NbNiSn (space group F-43m), at 4.5 GPa by r²SCAN+rVV10 => computed Eg 0.00 eV